Calculated properties

r2SCAN predicts that Li$_3$TbAs$_2$ [#164] has a cell volume (6 atoms) of 105.2 Å³.
PET-OMat-S+D3(BJ) (machine-learned potential) predicts that Sr2CdI6 [P-31m] has a cell volume (Z = 1) of 376.9 Å³.
r2SCAN predicts that Nb$_6$Ga$_5$Ge$_2$Si$_5$ [#51] has a cell volume of 561.2 Å³, a number of formula units Z of 2 and a volume per atom of 15.59 Å³.
r2SCAN gives Rb$_2$Th$_4$SbO$_4$(AsO$_4$)$_5$ [#5] a cell volume (72 atoms) of 1084 Å³.
PBE gives TiCrC$_2$ [#227] a cell volume of 594.0 Å³ and a number of atoms in the cell of 64.
PBEsol predicts that FeCoPt2 [Pmm2] has a cell volume of 105.3 Å³ and a number of formula units Z of 2.
r2SCAN gives Ca2Ag4Zn3Ga [P-4m2] a cell volume (10 atoms) of 202.2 Å³.
HSE06 predicts that LiBa$_4$CuO$_4$(CO$_3$)$_2$ [#121] has a cell volume of 508.0 Å³, a number of formula units Z of 2 and a volume per atom of 14.11 Å³.
r2SCAN predicts that Ni$_4$Rh$_7$Ir [#2] has a cell volume of 155.2 Å³ and a number of formula units Z of 1.
r2SCAN gives RbCu4S3 [P4/mmm] a cell volume (Z = 1) of 143.6 Å³ and a volume per atom of 17.95 Å³.
rev-vdW-DF2 gives Ge$_4$SSe$_3$ [#6] a cell volume of 182.6 Å³ and a number of formula units Z of 1.
PBEsol gives Ba2PtHgN [P4/mmm] a cell volume of 127.4 Å³, a number of atoms in the cell of 5 and a volume per atom of 25.48 Å³.
HSE06 gives Lu$_2$HfIr$_3$Co$_3$In$_3$ [#44] (remark: not the ground state) a cell volume (24 atoms) of 414.6 Å³.
HSE06 predicts that YZrP$_2$ [#166] has a cell volume (hexagonal axes, 12 atoms) of 241.8 Å³.
r2SCAN gives ZrTi$_7$S$_8$ [#187] a cell volume of 244.6 Å³, a number of formula units Z of 1 and a volume per atom of 15.29 Å³.
vdW-DF-cx gives α-lithium iridate a cell volume (Z = 4) of 217.7 Å³.